DFT results

Calculations on Fe1 Ni4 Pt7 in P-1 with r²SCAN yield a mean Bader charge (Fe) of 0.94 e, a mean Bader charge (Ni) of 0.40 e and a mean Bader charge (Pt) of -0.36 e.
Calculations on Cu1 Sb1 Se2 in Pm with r2SCAN+rVV10 yield a colour CIELAB (L*) of 71, a colour CIELAB (a*) of -1, a colour CIELAB (b*) of 0.00 and a colour CIELAB (C*) of 1.
Calculations on the Mo5 Nb1 Ta2 (100) surface in I4/mmm (11.2 Å thin film) with PBEsol yield a work function of 4.60 eV.
With r2SCAN+rVV10 with HSE06 band edges, we obtain for the rutile-structured SnO$_{2}$ (110)–Ru (0001) interface an electron barrier of 0.0518 eV.
Calculations on S2 W1 in P-6m2 with r2SCAN+rVV10 yield a nearest neighbours (W–S) of 2.41 Å.
With r²SCAN, we obtain for CsNaZn3O4 in Cm an energy above hull of 20 meV/atom, a cohesive energy of 3.49 eV/atom and a density of 5.41 g/cm³.
Calculations on Cl7 I1 V3 in P3m1 with r2SCAN+U+rVV10 yield a quadrupole coupling size (I) of 110 MHz and a highest NQR line (I) of 32.1 MHz.
Calculations on NaCaFeAmO6 in F-43m with r2SCAN+U shifted to the HSE06 gap yield a direct absorption at 589 nm of 9.8 per μm and an efficiency of an ideal solar cell 0.5 μm thick by direct absorption of 20.7 %.
Calculations on TiAlN$_{2}$ (001) [rock salt (100)] deposited on Fe$_{2}$B (101) with r2SCAN+rVV10 yield a work of separation of 3.13 J/m², a shortest distance across of 2.01 Å and a contact potential of -2.61 eV.
With r²SCAN, we obtain for Heusler Co$_{2}$MnSi in Fm-3m a states at the Fermi level per eV per atom of its element (Co 3d) of 0.25, a states at the Fermi level per eV per atom of its element (Mn 3d) of 0.33 and a states at the Fermi level per eV per atom of its element (Si 3p) of 0.16.
Calculations on Ag-doped Cu at 850 K with r²SCAN yield a free energy of segregation to grain boundaries of -0.347 eV, a segregation energy at the deepest site of -0.613 eV and a volume added per dissolved atom of 6.21 Å³.
With r²SCAN, we obtain for Fe5 Ni7 in C2/m a log moment slope with log volume of 0.57 and a hydrostatic bulk modulus of 192 GPa.
Calculations on Hf1 Si1 Te1 in P4/nmm with r2SCAN+rVV10 yield a unscreened plasma energy of free electrons of 3.66 eV, a least unscreened plasma energy over polarisations of 1.27 eV, a lowest plasmon of 18.52 eV, a sunlight absorbed by an opaque piece of 57 %, a daylight through a 10 nm film of 40 % and a width of hyperbolic range of 0.40 eV.
Calculations on Li2 Mn1 Se4 Ti1 in P2/m with HSE06 yield a calculated gap of one spin of 0.87 eV.
With r²SCAN, we obtain for B1 Co2 Fe2 Y1 in Cmm2 a log moment slope with log volume of 0.81 and a hydrostatic bulk modulus of 153 GPa.
Calculations on amorphous Y90Hf5Ta5 oxide with r²SCAN (remark: a learned potential made the glass) yield a static dielectric constant of 18.575.